DFT results

PtN2O2 (R-3m) was studied in BEEF-vdW, where its wavenumber of the lowest-lying optical phonon at the Brillouin zone centre (negative if imaginary) equals 38.65 cm^-1. trigonal NaGeSb (P3m1) was studied in WC, where its wavenumber of the lowest-lying optical phonon at the Brillouin zone centre (negative if imaginary) equals 100.0 cm^-1. Within DFT (PBEsol), orthorhombic WNbRuNi (Pmmm) is found to have a wavenumber of the lowest-lying optical phonon at the Brillouin zone centre (negative if imaginary) of 110.3 cm^-1, an electron-phonon mass enhancement parameter λ of 0.511 and an electronic mean free path at room temperature of 6.090 nm. Within MACE-MPA-0 (machine-learned potential), cubic Zr₄O (Pm3̄m) is found to have a wavenumber of the lowest-lying optical phonon at the Brillouin zone centre (negative if imaginary) of 34.52 cm^-1. Within SevenNet-l3i5 (machine-learned potential), monoclinic Cu₂HgGeS₂Te₂ (C2) is found to have a wavenumber of the lowest-lying optical phonon at the Brillouin zone centre (negative if imaginary) of 35.36 cm^-1. Within PET-OMat-S (machine-learned potential), CaLaIrAu (Amm2) is found to have a wavenumber of the lowest-lying optical phonon at the Brillouin zone centre (negative if imaginary) of 58.97 cm^-1. Within MACE-MPA-0 (machine-learned potential), cubic LaAgZnIn (F4̄3m) is found to have a wavenumber of the lowest-lying optical phonon at the Brillouin zone centre (negative if imaginary) of 90.69 cm^-1. Within r2SCAN+D3(BJ), beta-GaS (P6₃/mmc) (under uniaxial strain of +3% in the [112̄0] direction) is found to have a wavenumber of the lowest-lying optical phonon at the Brillouin zone centre (negative if imaginary) of 20.41 cm^-1. monoclinic La₄SbP₂S (P2/m) was studied in PET-OMAD-S (machine-learned potential), where its wavenumber of the lowest-lying optical phonon at the Brillouin zone centre (negative if imaginary) equals 60.29 cm^-1. Within HSE06 hybrid DFT, Be2Zn3Se5 (R3m) is found to have a wavenumber of the lowest-lying optical phonon at the Brillouin zone centre (negative if imaginary) of 42.52 cm^-1. Y4Hf3ZrSb4 (C2/m) was studied in PET-OMat-S (machine-learned potential), where its wavenumber of the lowest-lying optical phonon at the Brillouin zone centre (negative if imaginary) equals 46.16 cm^-1. In the lab, unstrained CaMoO4 (powellite, I41/a) shows a refractive index of 2 and a size of the birefringence of 0.011 (at 589 nm). Within DFT (PBEsol), scheelite-type CaMoO4 (I41/a) (+2% biaxial strain in the (001) plane, other dimensions held) is found to have a wavenumber of the lowest-lying optical phonon at the Brillouin zone centre (negative if imaginary) of 110.7 cm^-1, an orientationally averaged electronic relative permittivity ε_r,∞ of 3.959, a long-wavelength index of refraction (isotropic average) of 1.990 and a refractive index difference n_e − n_o of 0.007.